At the HSE level, Al4NP2Sb (space group Amm2) (shear strain of +1.5% between the [010] and [001] directions) shows a near-Fermi-level density of states (DOS, window half-width ≈ 0.2 eV) of 0.076 states/eV per atom.

At the r²SCAN level, FeMg2H6 (space group Fm-3m) shows a Fröhlich binding energy for holes of 409 meV and an electron Fröhlich polaron binding energy of 127 meV.

At the r²SCAN level, Cu3Sr2O4Cl2 (space group I4/mmm) (T = 300 K) shows an a-axis κ_ph within one 100 nm crystallite of 4.4 W m⁻¹ K⁻¹, an intragranular κ_lat along the b axis (grain size 100 nm) of 4.4 W m⁻¹ K⁻¹ and a c-axis κ_ph within one 100 nm crystallite of 0.94 W m⁻¹ K⁻¹.

At the GGA-PBEsol level, Pd6Te3Se (space group R3) (remark: without LO-TO splitting) shows a highest optical phonon frequency at Γ of 212 cm⁻¹.

According to r²SCAN, iridium-193 Mössbauer spectra of Cu2Ir3RuB3 (space group Amm2) has an average Mössbauer isomer shift (IS) referenced to iridium metal of -0.36 mm/s.

According to r²SCAN, GeIrO4 (space group Cmmm) has an imaginary part of the dielectric constant due to interband transitions at 3 eV of 2.2 and an imaginary part of the dielectric constant due to interband transitions at 5 eV of 3.1.

According to HSE, AgYTeSe (space group Cmm2) has a calculated bandgap energy of 1.35 eV.

At the r²SCAN level, Ir5NbMg2B2 (space group P4/mbm) shows a ħω_p of 3.52 eV, a v_F,rms of 4.62 ×10⁵ m/s, a figure of merit ρ_0λ of 22.0 ×10⁻¹⁶ Ω m², a lowest free-carrier plasma energy of 2.96 eV, a largest principal plasma frequency of 4.42 eV and an electrical resistivity times electron mean free path (ρ·λ) for transport along the best axis of 12.6 ×10⁻¹⁶ Ω m².